With DFT (r2SCAN), we obtain for KMg₄Sb₃ (P4/mmm) a unit-cell volume of 245.2 Å³, a number of atoms in the cell of 8 and a volume per atom of 30.65 Å³. Calculations on Hf₃Cd₂N₂ (P6₃/mmc) with DFT (r2SCAN) yield a unit cell volume (Z = 2) of 221.8 Å³. With TM, we obtain for HfNb₆C₂N₅ (Imm2) a volume of the conventional unit cell (28 atoms) of 306.9 Å³. Calculations on Mo₃Cu (Pm3̄m) with DFT (r2SCAN) yield a unit cell volume (Z = 1) of 58.18 Å³.